Computed values

r²SCAN run on Sr3Ga4Sn2 (space group C2/m) finished: elastic constant (C44) = 35.3 GPa, elastic constant (C55) = 37.5 GPa, elastic constant (C66) = 37.8 GPa, elastic constant (C15) = -6.4 GPa, elastic constant (C25) = -7.4 GPa, elastic constant (C35) = -14.9 GPa